{"compound": "Mn₂K₃O₈", "space_group": "C2/m", "method": "r2SCAN+U", "energy above the ground-state hull [meV per atom]": 41, "electronic DOS g(EF) [per eV per atom]": 0.29, "γ_band [mJ/(mol K²)]": 9.1, "mass density [g cm⁻³]": 2.95}
{"compound": "La2Au4Zn3Sn", "space_group": "P-4m2", "method": "DFT (r2SCAN)", "energy above the ground-state hull [meV per atom]": 40, "E_coh per atom [eV atom⁻¹]": 3.56, "electronic DOS g(EF) [per eV per atom]": 0.52, "γ_band [mJ/(mol K²)]": 12.3, "mass density [g cm⁻³]": 10.66, "ΔHf (incl. SOC) [eV atom⁻¹]": -0.656}
{"compound": "FeGeO3 clinopyroxene", "space_group": "C2/c", "method": "r2SCAN+U", "vibrational contribution to the entropy at 50 K [J/(mol K)]": 4.5, "vibrational contribution to the entropy at 100 K [J/(mol K)]": 21.5, "vibrational contribution to the entropy at 200 K [J/(mol K)]": 60.0, "vibrational contribution to the entropy at 298 K [J/(mol K)]": 93.5, "vibrational contribution to the entropy at 600 K [J/(mol K)]": 167.0, "vibrational contribution to the entropy at 1000 K [J/(mol K)]": 227.0}
{"compound": "MoRuNb₂", "space_group": "Pmmm", "method": "DFT-PBEsol", "lowest zone-centre optic mode frequency (negative when imaginary) [1/cm]": 109.2, "mean linear thermal expansivity at room temperature [ppm/K]": 6.387, "Grüneisen parameter at room temperature": 1.853, "molar heat capacity at constant pressure and 300 K [J/(mol K)]": 96.80, "entropy at 298.15 K [J/(mol K)]": 125.32}
{"compound": "Ga₄ZnNi₃Y₂", "space_group": "P4̄m2", "method": "DFT (r2SCAN)", "energy above the ground-state hull [meV per atom]": 36, "E_coh per atom [eV atom⁻¹]": 4.08, "electronic DOS g(EF) [per eV per atom]": 0.58, "γ_band [mJ/(mol K²)]": 13.7, "mass density [g cm⁻³]": 7.05}
{"compound": "Bi₂₅O₃₉As", "space_group": "P1", "method": "DFT (r2SCAN)", "energy above the ground-state hull [meV per atom]": 30, "E_coh per atom [eV atom⁻¹]": 3.89, "electronic DOS g(EF) [per eV per atom]": 0.17, "γ_band [mJ/(mol K²)]": 26.0, "mass density [g cm⁻³]": 9.03, "ΔHf (incl. SOC) [eV atom⁻¹]": -1.112}
{"compound": "post-perovskite SnCaO₃", "observed": "SnCaO3 (Pnma): standard entropy 83.7 J/(mol K) (298 K)", "method": "DFT (r2SCAN)", "mean linear thermal expansivity at room temperature [ppm/K]": 8.468, "Grüneisen parameter at room temperature": 1.429, "molar heat capacity at constant pressure and 300 K [J/(mol K)]": 98.70, "entropy at 298.15 K [J/(mol K)]": 93.30}
{"compound": "Al₃Ga₄Ag₂", "space_group": "P1̄", "method": "DFT (r2SCAN)", "energy above the ground-state hull [meV per atom]": 125, "E_coh per atom [eV atom⁻¹]": 2.99, "electronic DOS g(EF) [per eV per atom]": 0.29, "γ_band [mJ/(mol K²)]": 6.12, "mass density [g cm⁻³]": 6.06}
{"compound": "a-Si₀.₄₈Al₀.₃₂Y₀.₂Ox", "method": "r2SCAN+rVV10", "remark": "a learned potential made the glass", "vibrational entropy (300 K) [k_B per atom]": 1.84, "zero point energy EZP [meV per atom]": 92.5}
{"compound": "ScBa₂SbO₆", "space_group": "Fm3̄m", "method": "DFT (r2SCAN)", "vibrational contribution to the entropy at 50 K [J/(mol K)]": 14, "vibrational contribution to the entropy at 100 K [J/(mol K)]": 57, "vibrational contribution to the entropy at 200 K [J/(mol K)]": 147, "vibrational contribution to the entropy at 298 K [J/(mol K)]": 221, "vibrational contribution to the entropy at 600 K [J/(mol K)]": 376, "vibrational contribution to the entropy at 1000 K [J/(mol K)]": 499}
{"compound": "Ag₂ScLa₂", "space_group": "P4/mbm", "method": "DFT (r2SCAN)", "energy above the ground-state hull [meV per atom]": 63, "E_coh per atom [eV atom⁻¹]": 3.68, "electronic DOS g(EF) [per eV per atom]": 1.16, "γ_band [mJ/(mol K²)]": 13.65, "mass density [g cm⁻³]": 6.43}
{"compound": "Zr3Ge", "space_group": "P42/n", "method": "r2SCAN, harmonic, at constant volume", "molar heat capacity at constant volume at 298 K (harmonic, r²SCAN) [J/(mol K)]": 94.8}
{"compound": "CdCsH", "space_group": "Cmcm", "method": "r2SCAN+rVV10", "energy above the ground-state hull [meV per atom]": 77, "E_coh per atom [eV atom⁻¹]": 1.63, "electronic DOS g(EF) [per eV per atom]": 0.17, "γ_band [mJ/(mol K²)]": 1.23, "mass density [g cm⁻³]": 4.75}
{"compound": "A15 AuNb₃", "observed": "Sommerfeld coefficient 22.84 mJ/(mol K²) (A15)", "method": "PBEsol+DMFT", "Sommerfeld parameter γ [mJ/(mol K²)]": 20.688}
{"compound": "SnAuV₂", "space_group": "I4/mmm", "method": "DFT (r2SCAN)", "energy above the ground-state hull [meV per atom]": 0.0, "E_coh per atom [eV atom⁻¹]": 4.19, "electronic DOS g(EF) [per eV per atom]": 0.43, "γ_band [mJ/(mol K²)]": 4.00, "mass density [g cm⁻³]": 10.27, "ΔHf (incl. SOC) [eV atom⁻¹]": -0.200}
{"compound": "Zn₅La₆", "space_group": "Immm", "method": "DFT (r2SCAN)", "energy above the ground-state hull [meV per atom]": 41, "E_coh per atom [eV atom⁻¹]": 3.08, "electronic DOS g(EF) [per eV per atom]": 1.05, "γ_band [mJ/(mol K²)]": 27.1, "mass density [g cm⁻³]": 6.22}